compound; space group; system; theory; result
CuZn2GaTe4; No. 121; -0.8% biaxial strain in the (100) plane; GGA-PBEsol; lowest optical phonon at the zone centre (negative if imaginary) 53.56 cm⁻¹
Ba3IrO6; No. 225; -; r²SCAN; magnetic moment 0.0 μB per atom
Sm2ZnSi; P4/mmm; -; HSE06; volume 26 Å³ per atom
BaAs2O6; No. 193; -; r²SCAN; "energy above hull 0.0 meV/atom; cohesive energy 4.67 eV/atom; density 5.23 g/cm³"
Na4PbCl6; No. 63; -; r2SCAN shifted to the HSE06 gap; "refractive index at long wavelengths 1.76; electronic permittivity 3.11; refractive index at 589 nm 1.80; birefringence at long wavelengths 0.053; birefringence at 589 nm 0.058; Abbe number 29"
Ba2BiFeSe5; No. 62; -; r2SCAN+rVV10; "electrons per atom (filled shells, Ba 5p) 6.0; band centre from the valence band top (filled shells, Ba 5p) -12.46 eV; electrons per atom (filled shells, Bi 6s) 1.9; band centre from the valence band top (filled shells, Bi 6s) -10.30 eV; electrons per atom (filled shells, Bi 6p) 2.3; electrons per atom (filled shells, Fe 3d) 6.3"
NbZr2C; No. 63; +2% biaxial strain in the (010) plane; HSE06; volume 17 Å³ per atom
molybdenum trioxide; No. 63; -; r²SCAN; "gap slope with pressure -55.4 meV/GPa; calculated gap slope with log volume 5.18 eV; calculated least direct gap slope with log volume 5.51 eV; hydrostatic bulk modulus 93.4 GPa"
Y4SnPTe2; No. 74; C2/m order with 62% unlike pairs; GGA-PBEsol; "density of states within about 0.4 eV of the Fermi level 0.286 states/eV per atom; shear modulus (Hill average) 40.82 GPa; Young's modulus (Hill average) 102.3 GPa; highest zone-centre vibration of the computed cell 206.8 cm⁻¹; energy relative to the P2/m order with 46% unlike pairs 71.20 meV/atom; Poisson's ratio (Hill average) 0.253"
BaLa2MnS5; No. 140; neutral Vac_La defect, La-rich; r²SCAN; formation energy 7.9 eV
Dy2Cu(SO4)2(TeO3)2; P-1; -; r2SCAN+U; sizes of spin moments without 4f moments (with spin-orbit coupling, Cu) 0.75 μB
Pd2OF2; No. 1; -; r²SCAN; "energy above hull 134 meV/atom; cohesive energy 3.51 eV/atom; density 6.55 g/cm³"
K4CdAs2; No. 166; -; r2SCAN+rVV10 shifted to the HSE06 gap; "calculated onset above band gap 0.63 eV; onset of direct absorption at 10 per μm 2.50 eV; direct absorption at 589 nm 3.2 per μm; efficiency of an ideal solar cell 0.5 μm thick by direct absorption 17.0 %"
Ba4GaTaO8; No. 65; -; r²SCAN; distance to the next valence band 0.00 eV
La3BiO4Br4; Pmm2; -; r2SCAN+rVV10; "hole mass (along a) 1.9 m_e; hole mass (along b) 3.6 m_e; hole mass (along c) 8.7 m_e"
hillite Ca2Zn(PO4)2·2H2O; -; -; r²SCAN; "electron density of states mass 0.48 m_e; effective density of conduction states at 300 K 8.4e+18 per cm³; distance to the next conduction band 1.47 eV; hole mass 2.6 m_e; hole density of states mass 2.7 m_e; effective density of valence states at 300 K 1.1e+20 per cm³"